DFT results

Formula	Symmetry	Method	Remark	Result
Tl2(HF2)F	Immm	r2SCAN+rVV10	-	E above hull 30 meV/atom; atomisation energy per atom 3.44 eV atom⁻¹; theoretical density 7.18 g/cm³; DFT+SOC formation energy -1.764 eV atom⁻¹
Cs4ScPu3S8	R-3m	r2SCAN+rVV10	-	E above hull 9 meV/atom; atomisation energy per atom 4.65 eV atom⁻¹; theoretical density 5.61 g/cm³; DFT+SOC formation energy -1.950 eV atom⁻¹
Ca5UN4	C2/m	r2SCAN	-	E above hull 37 meV/atom; atomisation energy per atom 4.69 eV atom⁻¹; theoretical density 4.30 g/cm³; DFT+SOC formation energy -1.197 eV atom⁻¹
Tl3NbO4	Imm2	r2SCAN	-	E above hull 0.0 meV/atom; atomisation energy per atom 4.72 eV atom⁻¹; theoretical density 7.46 g/cm³; DFT+SOC formation energy -1.660 eV atom⁻¹
Fe2VSe3	P2_1/m	r2SCAN+rVV10	-	E above hull 41 meV/atom; atomisation energy per atom 4.40 eV atom⁻¹; theoretical density 5.48 g/cm³
CuMoO3F2	P21/m	r2SCAN	-	E above hull 0.0 meV/atom; atomisation energy per atom 4.82 eV atom⁻¹; theoretical density 4.60 g/cm³
Fe3Cl8	C2/m	r2SCAN+U+rVV10	-	E above hull 53 meV/atom; theoretical density 2.70 g/cm³
CsHIBr	Pm	r2SCAN+rVV10	-	E above hull 53 meV/atom; atomisation energy per atom 2.52 eV atom⁻¹; theoretical density 3.45 g/cm³; DFT+SOC formation energy -1.003 eV atom⁻¹
MgSn(BO3)2	R-3	r2SCAN	-	E above hull 0.0 meV/atom; atomisation energy per atom 5.95 eV atom⁻¹; theoretical density 4.51 g/cm³; DFT+SOC formation energy -2.513 eV atom⁻¹
SrCu2F8	I-4	r2SCAN	-	E above hull 50 meV/atom; atomisation energy per atom 3.83 eV atom⁻¹; theoretical density 4.27 g/cm³
NaMnO4	P2_1/c	r2SCAN	-	E above hull 62 meV/atom; atomisation energy per atom 4.10 eV atom⁻¹; theoretical density 2.81 g/cm³
Tl2PbMgO6	R3	r2SCAN	-	E above hull 22 meV/atom; atomisation energy per atom 3.84 eV atom⁻¹; theoretical density 9.30 g/cm³; DFT+SOC formation energy -1.223 eV atom⁻¹
Rb2SrNpTe4	P2/m	r2SCAN+rVV10	-	E above hull 48 meV/atom; atomisation energy per atom 3.75 eV atom⁻¹; theoretical density 5.28 g/cm³; DFT+SOC formation energy -1.443 eV atom⁻¹
Li5CoF8	Cmmm	r2SCAN+U	-	E above hull 30 meV/atom; theoretical density 3.08 g/cm³
TlAgUS3	Cmcm	r2SCAN+rVV10	-	E above hull 0.0 meV/atom; atomisation energy per atom 4.54 eV atom⁻¹; theoretical density 7.34 g/cm³; DFT+SOC formation energy -1.058 eV atom⁻¹
C17H15N3S2	P-1	r2SCAN+rVV10	-	E above hull 219 meV/atom; atomisation energy per atom 5.02 eV atom⁻¹; theoretical density 1.47 g/cm³
Bi2SbS4Cl	C2/m	r2SCAN+rVV10	-	E above hull 24 meV/atom; atomisation energy per atom 3.22 eV atom⁻¹; theoretical density 6.13 g/cm³; DFT+SOC formation energy -0.444 eV atom⁻¹
C16H15ClN2O	P-1	r2SCAN+rVV10	-	E above hull 227 meV/atom; atomisation energy per atom 5.00 eV atom⁻¹; theoretical density 1.40 g/cm³
CuSnSbSe3	P2_1/m	r2SCAN+rVV10	-	E above hull 76 meV/atom; atomisation energy per atom 3.34 eV atom⁻¹; theoretical density 6.12 g/cm³; DFT+SOC formation energy -0.251 eV atom⁻¹
Ag3PaF8	I4/mmm	r2SCAN	-	E above hull 2 meV/atom; atomisation energy per atom 4.47 eV atom⁻¹; theoretical density 6.48 g/cm³; DFT+SOC formation energy -2.643 eV atom⁻¹
In2ThSnTe4	P2/m	r2SCAN+rVV10	-	E above hull 94 meV/atom; atomisation energy per atom 3.80 eV atom⁻¹; theoretical density 6.51 g/cm³; DFT+SOC formation energy -0.651 eV atom⁻¹
Fr2KSmF6	Fm-3m	r2SCAN	4f levels left out	E above hull 0.0 meV/atom; theoretical density 5.60 g/cm³; DFT+SOC formation energy -3.521 eV atom⁻¹
SrPu2H8	C2/m	r2SCAN	-	E above hull 8 meV/atom; atomisation energy per atom 3.05 eV atom⁻¹; theoretical density 8.06 g/cm³; DFT+SOC formation energy -0.595 eV atom⁻¹
TlNp2Cl7	C2/m	r2SCAN+U	-	E above hull 73 meV/atom; theoretical density 4.62 g/cm³